Computed values

DFT-r2SCAN run on Y3In5 [Cmcm, no. 63] finished: unit cell volume (Z = 4) = 829.4 Å³, volume per atom = 25.92 Å³
PBE0 run on Ca7ZnZr8(BO3)16 [R-3, no. 148] finished: unit cell volume (hexagonal axes) = 2683 Å³, number of atoms in the cell = 240
r2SCAN+rVV10 run on In3AsS6 [C2/c] finished: unit cell volume (Z = 8) = 1898 Å³
DFT-r2SCAN run on TaRuNiAl [P4mm, no. 99] finished: unit cell volume = 55.69 Å³, number of atoms in the cell = 4
DFT-r2SCAN run on GdLu2Co6 [P-1, no. 2] finished: unit cell volume (18 atoms) = 272.3 Å³
r2SCAN+D3(BJ) run on rutile magnesium fluoride [P42/mnm, no. 136] finished: unit cell volume = 64.40 Å³, number of formula units Z = 2
SevenNet-l3i5 (machine-learned potential) run on Ti4NiZn [P4/mmm] finished: unit cell volume = 92.76 Å³, number of atoms in the cell = 6
DFT-PBEsol run on rutile-type zirconia finished: unit cell volume = 76.39 Å³, number of formula units Z = 2
DFT-r2SCAN run on Ba3Sn2Ge4 [C2/m, no. 12] finished: unit cell volume (18 atoms) = 551.3 Å³
DFT-HSE06 run on LiNbO3 (lithium niobate) [P4mm, no. 99] finished: unit cell volume = 62.09 Å³, number of atoms in the cell = 5
GFN1-xTB (tight binding) run on WMo2S6 [P3m1] (remark: doubtful: it relaxed to a cell whose proportions differ from the given one's by over 8%) finished: unit cell volume = 155.8 Å³, number of formula units Z = 1
OFR2 run on Ca3NiAl3Si2 [P-62m, no. 189] finished: unit cell volume = 173.0 Å³, number of formula units Z = 1